Computed values

Crystal; Symmetry; Functional; Unit cell volume (Z = 2) [Å³]
PtGe2; Pnnm, no. 58; PET-OMat-S (machine-learned potential); 109.2